{"formula": "Al1 Cu1 Ti4", "sg": "P4/mmm", "xc": "DFT (PBEsol)", "unit cell volume (6 atoms) [Å³]": 93.31}